Crystal & Symmetry & Method & HSE06 mean hole effective mass m$_h$* [m0] \\
\hline
cubic AgCs & Fm$\bar{3}$m & HSE06 with spin-orbit coupling where it matters, averaged at 300 K & 0.42 \\
rhombohedral WSnBa$_2$O$_6$ & R$\bar{3}$ & HSE06 with spin-orbit coupling where it matters, averaged at 300 K, over all directions & 0.38 \\